Simulation summary

r2SCAN+rVV10 shifted to the HSE06 gap predicts that BaNiScSe3 in P-1 has a n(0) of 2.85, a high-frequency dielectric constant of 8.10, a refractive index n (λ = 589 nm) of 2.86, a birefringence Δn at long wavelengths of 0.459, a birefringence (λ = 589 nm) of 0.700 and an absorption threshold for vertical transitions at α = 1 μm⁻¹ of 1.31 eV.
r2SCAN+U shifted to the HSE06 gap gives Ba3NiNb2O9 in P-3m1 a n(0) of 2.15, a high-frequency dielectric constant of 4.63, a refractive index n (λ = 589 nm) of 2.21, a birefringence Δn at long wavelengths of 0.020, a birefringence (λ = 589 nm) of 0.022 and a constringence of 28.